DFT results

Formula, Symmetry, Case, Method, Remark, Result
Th3P4-type Th₃Sb₄, -, "neutral hydrogen interstitial defect (Hᵢ), 28-atom cell", r²SCAN, -, calculated highest occupied to lowest unoccupied eigenvalue gap 0.000 eV
orthorhombic BaSrSi, Pnma, "calcium-for-barium substitution (Ca_Ba), 1 in 8", BEEF-vdW, -, calculated highest occupied to lowest unoccupied eigenvalue gap 0.046 eV
cubic Sc₂Ni₂O₇, Fd3̄m, "dysprosium-for-scandium substitution (Dy_Sc), 1 in 8", HSE, -, calculated highest occupied to lowest unoccupied eigenvalue gap 1.277 eV; total spin moment m_s of the cell 5 μ_B; largest atomic spin magnetic moment 4.911 μ_B
trirutile NiTa₂O₆, -, "calcium-for-tantalum substitution (Ca_Ta), 1 in 8", r2SCAN-L, doubtful, calculated highest occupied to lowest unoccupied eigenvalue gap 0.091 eV
rhombohedral Cd₆HgSe₇, R3m, "neutral lithium interstitial defect (Liᵢ), 42-atom cell", optB88-vdW, -, calculated highest occupied to lowest unoccupied eigenvalue gap 0.000 eV
stishovite (SiO₂), P4₂/mnm, "beryllium-for-silicon substitution (Be_Si), 1 in 16", MN15, -, calculated highest occupied to lowest unoccupied eigenvalue gap 0.000 eV
cubic Ca₂Ta₂O₇, Fd3̄m, "iron-for-tantalum substitution (Fe_Ta), 1 in 8", HSE, -, calculated highest occupied to lowest unoccupied eigenvalue gap 0.527 eV; total spin moment m_s of the cell 3 μ_B; largest atomic spin magnetic moment 2.805 μ_B
Ba3Mn2WO9, P-3m1, "neutral O vacancy (next to 1 Mn and 1 W), 30-atom cell", SCAN0, "doubtful: the moment doesn't fit the electron count, so bands are partly filled on this k-mesh", calculated highest occupied to lowest unoccupied eigenvalue gap 0.000 eV; total spin moment m_s of the cell 17 μ_B; largest atomic spin magnetic moment 4.248 μ_B
rhombohedral Ba₂BiTaO₆, R3̄, "niobium-for-bismuth substitution (Nb_Bi), 1 in 4", DD-RSH-CAM, -, calculated highest occupied to lowest unoccupied eigenvalue gap 2.201 eV; total spin moment m_s of the cell 2 μ_B; largest atomic spin magnetic moment 1.405 μ_B
Li3IrO4, P-1, "neutral O vacancy (next to 2 Ir and 4 Li), 32-atom cell", HSE, -, calculated highest occupied to lowest unoccupied eigenvalue gap 1.294 eV; total spin moment m_s of the cell 0.000 μ_B; largest atomic spin magnetic moment 1.378 μ_B
CaMgF4, C2/c, "neutral Cu interstitial, 24-atom cell", HSE, -, calculated highest occupied to lowest unoccupied eigenvalue gap 1.221 eV; total spin moment m_s of the cell 1 μ_B; largest atomic spin magnetic moment 0.150 μ_B
cubic TiAuAl, F4̄3m, "mercury-for-aluminum substitution (Hg_Al), 1 in 8", HSE, -, calculated highest occupied to lowest unoccupied eigenvalue gap 0.000 eV